DFT results

Within PBEsol+DMFT, Cs4CrGeBr12 (R-3m) is found to have a long-time d-shell moment in the paramagnet (maximum over sites) of 2.804 μ_B and an instantaneous d-shell moment (maximum over sites) of 3.095 μ_B.

TaCrIr6 (P4/mmm) was studied in PBEsol+DMFT, where its long-time d-shell moment in the paramagnet (maximum over sites) equals 1.449 μ_B, its instantaneous d-shell moment (maximum over sites) equals 2.467 μ_B and its effective mass enhancement equals 1.891.

L21 CrCo2Ge was studied in PBEsol+DMFT, where its long-time d-shell moment in the paramagnet (maximum over sites) equals 2.924 μ_B and its instantaneous d-shell moment (maximum over sites) equals 3.285 μ_B.

TiVGe (P4/nmm) ([001]–[110] shear strain: +3.6%) was studied in PBEsol+DMFT, where its long-time d-shell moment in the paramagnet (maximum over sites) equals 0.168 μ_B, its instantaneous d-shell moment (maximum over sites) equals 1.849 μ_B and its effective mass enhancement equals 1.242.

Cu2PbS2Te (Imm2) (at 1.5 GPa) was studied in PBEsol+DMFT, where its long-time d-shell moment in the paramagnet (maximum over sites) equals 0.020 μ_B, its instantaneous d-shell moment (maximum over sites) equals 0.439 μ_B and its effective mass enhancement equals 1.009.

Within PBEsol+DMFT, Ba2LaRuO6 (R-3) (remark: not the ground state) is found to have a long-time d-shell moment in the paramagnet (maximum over sites) of 2.396 μ_B and an instantaneous d-shell moment (maximum over sites) of 2.707 μ_B.

Within PBEsol+DMFT, PtPdSi (F-43m) is found to have a long-time d-shell moment in the paramagnet (maximum over sites) of 0.019 μ_B, an instantaneous d-shell moment (maximum over sites) of 0.758 μ_B and an effective mass enhancement of 1.013.

Within PBEsol+DMFT, MgRh4CoGa2 (P4/mmm) ([001]–[110] shear strain: +3.6%) is found to have a long-time d-shell moment in the paramagnet (maximum over sites) of 1.963 μ_B and an instantaneous d-shell moment (maximum over sites) of 2.083 μ_B.

MoMnFeZn (F-43m) was studied in PBEsol+DMFT, where its long-time d-shell moment in the paramagnet (maximum over sites) equals 0.992 μ_B, its instantaneous d-shell moment (maximum over sites) equals 2.179 μ_B and its effective mass enhancement equals 1.807.

Within PBEsol+DMFT, CsCl-type ruthenium monoaluminide (ε_biax = -0.5% in the (110) plane) is found to have a long-time d-shell moment in the paramagnet (maximum over sites) of 0.128 μ_B, an instantaneous d-shell moment (maximum over sites) of 1.405 μ_B and an effective mass enhancement of 1.194.

RuPt (Pmma) was studied in PBEsol+DMFT, where its long-time d-shell moment in the paramagnet (maximum over sites) equals 0.302 μ_B, its instantaneous d-shell moment (maximum over sites) equals 1.631 μ_B and its effective mass enhancement equals 1.213.

Hf_Zr in Zr2FeAl3 (R-3m) (1 out of 8) was studied in PBEsol+DMFT, where its long-time d-shell moment in the paramagnet (maximum over sites) equals 1.357 μ_B and its instantaneous d-shell moment (maximum over sites) equals 2.135 μ_B.

Within PBEsol+DMFT, Ru2Co11NiZn2 (I4/mmm) (-2% biaxial strain in the (001) plane) is found to have a long-time d-shell moment in the paramagnet (maximum over sites) of 0.671 μ_B, an instantaneous d-shell moment (maximum over sites) of 1.535 μ_B and an effective mass enhancement of 1.848.

Within PBEsol+DMFT, Mn6BGe2 (P-62m) (+1% uniaxial strain along [11-20]) is found to have a long-time d-shell moment in the paramagnet (maximum over sites) of 2.914 μ_B and an instantaneous d-shell moment (maximum over sites) of 3.224 μ_B.

Y3Ni2ZnAl3 (P-62m) was studied in PBEsol+DMFT, where its long-time d-shell moment in the paramagnet (maximum over sites) equals 0.045 μ_B, its instantaneous d-shell moment (maximum over sites) equals 1.007 μ_B and its effective mass enhancement equals 1.078.

iron monoboride (FeB) (Cmcm) was studied in PBEsol+DMFT, where its long-time d-shell moment in the paramagnet (maximum over sites) equals 0.795 μ_B, its instantaneous d-shell moment (maximum over sites) equals 1.837 μ_B and its effective mass enhancement equals 2.267.